First-principles data

Cu4Al7GeO16 (P2/m) by r2SCAN+U (remark: the magnetic order is undecided) → largest atomic magnetic moment 0.59 Bohr magnetons, magnetisation μ_0M 0.00 T, Fermi-level spin polarization magnitude 0.00 %, energy gain of the FM state over the most stable alternative spin configuration -1 meV per magnetic atom
Bi4Sc11MoS24 (Pm) by DFT-r2SCAN (remark: the magnetic order is undecided) → largest atomic magnetic moment 1.94 Bohr magnetons, magnetisation μ_0M 0.04 T
CoAl2TiO6 (R3) by r2SCAN+U → largest atomic magnetic moment 2.56 Bohr magnetons, magnetisation μ_0M 0.00 T, energy gain of the FM state over the most stable alternative spin configuration -2 meV per magnetic atom
Ba3SrLa4V8O24 (P4/mmm) by DFT-r2SCAN → largest atomic magnetic moment 1.19 Bohr magnetons, magnetisation μ_0M 0.00 T, energy gain of the FM state over the most stable alternative spin configuration -31 meV per magnetic atom